orthorhombic CrMnB4 (space group Immm) by r2SCAN => interband ε_2 at 0.5 eV 57, interband ε_2 at 0.75 eV 30, interband ε_2 at 1 eV 24, interband ε_2 at 1.25 eV 22, interband ε_2 at 1.5 eV 22, interband ε_2 at 2 eV 17
orthorhombic Cu2InSn (space group Amm2) by r2SCAN => interband ε_2 at 3 eV 11, interband ε_2 at 5 eV 4.9
orthorhombic Nb3SnH2 (space group Ama2) by r2SCAN => interband ε_2 at 3 eV 18, interband ε_2 at 5 eV 9.8
orthorhombic MnCu5 (space group Cmmm) by r2SCAN => interband ε_2 at 0.5 eV 45, interband ε_2 at 0.75 eV 22, interband ε_2 at 1 eV 12, interband ε_2 at 1.25 eV 10, interband ε_2 at 1.5 eV 11, interband ε_2 at 2 eV 11